KSrI$_3$ (space group P4/mbm) was studied in PBE, where its volume of the unit cell equals 498.4 Å³ and its number of atoms in the cell equals 10.
Within PBEsol, CdZnW$_4$O$_{10}$ (space group Amm2) is found to have a volume of the unit cell of 439.2 Å³, a number of atoms in the cell of 32 and a volume per atom of 13.73 Å³.
Within rev-vdW-DF2, WMo$_3$ (space group Cmmm) is found to have a cell volume V of 125.6 Å³, a number of formula units Z of 2 and a volume per atom of 15.71 Å³.
BeZnSeTe (space group Pmm2) was studied in PBE+D3(BJ), where its conventional cell volume equals 89.02 Å³ and its number of atoms in the cell equals 4.
Ga$_5$B$_2$P$_4$Sb$_3$ (space group R3m) was studied in MACE-MPA-0 (machine-learned potential), where its unit cell volume (hexagonal axes, Z = 3) equals 894.7 Å³ and its volume per atom equals 21.30 Å³.
Within PBE+D3, rock-salt SrS (space group Fm$\bar{3}$m) is found to have a cell volume (8 atoms) of 221.1 Å³.
Within MACE-MPA-0 (machine-learned potential), Ti$_2$TaNbC$_4$ (space group Pmm2) is found to have a volume of the unit cell of 85.75 Å³, a number of formula units Z of 1 and a volume per atom of 10.72 Å³.
Within r2SCANh, Ag16AlB15Se32 (space group I-4) is found to have a volume of the conventional unit cell of 2476 Å³ and a number of formula units Z of 2.